Mg-Ag-Al compound Mg3Ag3Al2 (space group Immm) by r²SCAN → calculated band gap 0.0 eV